## In4AlN3Sb2 (Imm2)
PBEsol results
cell volume V: 410.9 Å³
number of formula units Z: 2
volume per atom: 20.55 Å³